{"formula": "defect chalcopyrite CdIn2Te4", "xc": "HSE06 with spin-orbit coupling where it matters, at 300 K", "electron density-of-states effective mass (HSE06) [m_0]": 0.14}